DFT results

monoclinic zirconium(IV) oxide (#14), Ru replacing Zr (RuZr), under the most favorable growth conditions for the defect
functional: r²SCAN with HSE06 band edges
remark: further charges may be stable
charge-state -1 formation energy (EF at the VB maximum): 4.46 eV
charge-state -2 formation energy (EF at the VB maximum): 8.40 eV
charge-state -3 formation energy (EF at the VB maximum): 13.28 eV

NaLa2WO6 (P21/c)
functional: r²SCAN+U shifted to the HSE06 gap
calculated offset of the absorption onset above the band gap: 0.11 eV
photon energy at which the direct absorption coefficient reaches 10 μm⁻¹: 3.32 eV
optical absorption coefficient for vertical transitions at a wavelength of 589 nm: 0.046 per μm
ideal solar cell efficiency η (thickness L = 0.5 μm, direct absorption): 13.2 %

BiLi5S4 (#71)
functional: r²SCAN
E_f: -1.19 eV/atom

β-BiKP2Se6
functional: r²SCAN+rVV10
mean force-constant self-term for K: 28 N/m
mean force-constant self-term for Bi: 67 N/m
mean force-constant self-term for P: 291 N/m
mean force-constant self-term for Se: 114 N/m

Br5LiSrTl2 (#36)
functional: r²SCAN+rVV10
calculated lowest direct energy gap with spin–orbit effects: 3.11 eV

trigonal SiO2 (10-10) grown on wurtzite-derived Mg2PN3 (100)
functional: r²SCAN+rVV10
shortest film–substrate distance: 1.73 angstrom

Mg2Sc2Ti (#139), [001]–[110] shear strain: +2.25%
functional: MVS
average DOS within approximately ±0.2 eV of the Fermi level: 0.600 states/eV per atom

C8H12CdN8O4 (#14)
functional: r²SCAN+rVV10
valence-band separation Ev1 − Ev2: 0.00 eV

SiTe5Y6 (#12)
functional: HSE
calculated energy gap: 0.00 eV

C8H6CaO5 (#14)
functional: r²SCAN+rVV10
volume: 10.7 Å³/atom

In2K3O6Pd (#12)
functional: r²SCAN
energy separation to the next valence band of the same spin: 0.78 eV

O7Sc2Ti2 (#12), electrons
functional: r²SCAN with spin–orbit coupling
Seebeck coefficient α for a doping density of 1e+18/cm³ at 600 K: -815 μV/K
Seebeck coefficient α for a doping density of 1e+19/cm³ at 600 K: -617 μV/K
Seebeck coefficient α for a doping density of 1e+20/cm³ at 600 K: -419 μV/K
Seebeck coefficient α for a doping density of 1e+21/cm³ at 600 K: -223 μV/K

Hf2Ni2AlSb (I-42d)
functional: GGA-PBEsol
polycrystalline shear modulus in the Voigt-Reuss-Hill approximation: 84.50 GPa
Young's modulus (Voigt–Reuss–Hill average): 211.2 GPa
second-order elastic constant C11: 264.9 GPa
second-order elastic constant C12: 80.72 GPa
second-order elastic constant C13: 78.84 GPa
second-order elastic constant C33: 259.4 GPa

Rb2K3TlCd2Ga2Se8 (P21), temperature: 300
functional: r²SCAN
c-axis lattice thermal conductivity at 300 K from the Boltzmann transport equation with r2SCAN: 0.23 W/m-K

tetragonal FeNi (001)/cubic CsPbF3 (100) contact
functional: r²SCAN+rVV10 with HSE06 band edges
remark: this method failed a lab check: a barrier's change between two metals on one substrate
n-SBH: 1.59 eV
p-SBH: 1.18 eV

Br3ClGeRb2(100) (#71), 10.3 Å slab
functional: r²SCAN
E_surf: 0.14 J/m^2

C5H7N5O6 (#2)
functional: r²SCAN+rVV10
elastic constant C11: 40.3 GPa
elastic constant C12: 19.9 GPa
elastic constant C13: 30.7 GPa
elastic constant C22: 38.4 GPa
elastic constant C23: 28.5 GPa
elastic constant C33: 58.7 GPa

NiO4Sb2 (#135), temperature: 600 K
functional: r²SCAN+U
phononic part of the thermal conductivity for heat flow along the crystallographic a axis: 1.5 W/m-K
κph ∥ b: 1.5 W/m-K
κL along c: 1.9 W/m-K

K5CrO4F2 (Amm2)
functional: r²SCAN+U
energy above hull (E_hull): 39 meV per atom
density: 2.59 g/cm³

smithite (AgAsS2) (C2/c), temperature: 300
functional: Boltzmann equation in r²SCAN+rVV10
r2SCAN+vdW average phonon linewidth-to-frequency ratio at 300 K: 11.1 %

RbPmF4 (Pnma)
functional: r²SCAN
mh* (∥ b): 11 m0
m*h,a: 14 m0

Al2MgO16Si6 (#1)
functional: r²SCAN shifted to the HSE06 gap
n(0): 1.49
optical dielectric constant: 2.23
index of refraction n for 589 nm light: 1.50
optical anisotropy Δn in the long-wavelength limit: 0.007
birefringence at 589 nm: 0.007
V-number: 83

NiO8S2Sn (#12)
functional: r²SCAN+U
pressure derivative of the band gap: -0.3 meV/GPa
calculated band gap volume deformation potential: 0.02 eV
calculated volume deformation potential of the minimum direct band gap: 0.05 eV
volume dependence of the magnetic moment, ∂ln m/∂ln V: 0.00
hydrostatic bulk modulus: 56.3 GPa

ScGe2 (Cmcm), -2.4% biaxial strain in the (001) plane
functional: r²SCAN
first-shell Sc bond distance (max.): 3.006 angstrom
strain component in the direction normal to (001): 1.371 %

Ga6In12Mg (#148)
functional: r²SCAN
volume: 24.9 Å³/atom

Ag2BaGa2 (#129)
functional: r²SCAN
absorptive part of the interband relative permittivity at 0.5 eV: 71
absorptive part of the interband relative permittivity at 0.75 eV: 42
absorptive part of the interband relative permittivity at 1 eV: 32
absorptive part of the interband relative permittivity at 1.25 eV: 31
absorptive part of the interband relative permittivity at 1.5 eV: 30
absorptive part of the interband relative permittivity at 2 eV: 15

CsMgZnF6 (Imma)
functional: r²SCAN
T_Curie: 138 K
MFA critical temperature Tc: 207 K
Curie-Weiss temperature θCW: 207 K
magnon bandwidth W: 210 meV

H2SSc2 (#194)
functional: r²SCAN
room-temperature resistivity: 27.5 μΩ cm

B3 aluminium antimonide, (001)-plane biaxial strain: -3.6%, cell clamped out of plane
functional: HSE
calculated energy gap: 1.52 eV
observed: unstrained AlSb (F-43m): band gap = 1.62 eV (300 K)

La4NBrCl4 (C2/m)
functional: r²SCAN+rVV10
principal EFG component Vzz at the N site: -1.13 ×10²¹ V/m²
asymmetry parameter of the electric field gradient at N: 0.97
magnitude of the N quadrupole coupling constant: 0.560 MHz
highest-frequency N NQR line: 0.556 MHz
principal EFG component Vzz at the Br site: -11.4 ×10²¹ V/m²
asymmetry parameter of the electric field gradient at Br: 0.67

Fe2Hf2Zn (#127), Co replacing Fe (CoFe), 1/12 substitution
functional: MACE-MPA-0 (machine-learned potential)
substitution energy: -0.28 eV

TlAuUS3 (Cmcm)
functional: HSE
calculated direct band gap: 1.68 eV